First-principles data

- triclinic RbAg(IO3)4 (space group P1, no. 1): r2SCAN meta-GGA net magnetic moment 0.00 μB per formula unit
- rhombohedral Ba2Ni2Ga (space group R-3m, no. 166): r2SCAN+rVV10 (remark: the magnetic order is undecided) net magnetic moment 0.93 μB per formula unit
- hexagonal Zr3Ru3Ge2B (space group P-62m, no. 189): r2SCAN meta-GGA net magnetic moment 0.00 μB per formula unit
- tetragonal SrMnSbF (space group P4/nmm, no. 129): r2SCAN meta-GGA net magnetic moment 0.00 μB per formula unit
- MgBeTe2 (space group I-42d): r2SCAN+rVV10 net magnetic moment 0.00 μB per formula unit
- NdCoSi2 (space group Cmcm): r2SCAN meta-GGA (remark: 4f moments left out) net magnetic moment 0.00 μB per formula unit
- tetragonal dysprosium arsenate (space group I4_1/amd, no. 141): SOGGA (remark: other calculations of this phase find no net moment) net magnetic moment 5.00 μB per formula unit
- CuIn5Te8 (space group P-42m): r2SCAN+rVV10 net magnetic moment 0.00 μB per formula unit
- orthorhombic BiInSe3 (space group Cmc2_1, no. 36): r2SCAN+rVV10 net magnetic moment 0.00 μB per formula unit
- K2PaWO6 (space group Fm-3m): r2SCAN meta-GGA net magnetic moment 1.0 μB per formula unit
- rhombohedral PtSnF6 (space group R-3, no. 148): r2SCAN meta-GGA net magnetic moment 0.00 μB per formula unit
- LuUO4 (space group R-3m): r2SCAN+U net magnetic moment 0.00 μB per formula unit
- trigonal HgMnTiI6 (space group P312, no. 149): r2SCAN+U+rVV10 net magnetic moment 0.00 μB per formula unit
- monoclinic Ba3Pb2MgO8 (space group Pm, no. 6): r2SCAN meta-GGA net magnetic moment 0.00 μB per formula unit
- TaVCo4 (space group F-43m): DFT-LDA net magnetic moment 0.00 μB per formula unit
- monoclinic rubidium dititanate (space group C2/m, no. 12): r2SCAN+rVV10 net magnetic moment 0.00 μB per formula unit